r2SCAN+U run on BaMnFeF7 (space group C2/c) finished: elastic tensor component C46 = -7.2 GPa
DFT-r2SCAN run on RbKCuAs (space group P21/m) (remark: doubtful) finished: directionally averaged hole effective mass (harmonic mean) = 2.472 m_0